Computed values

According to r2SCAN, hexagonal Y2Si4CN6 (P63) has a V/N of 11.8 Å3/atom.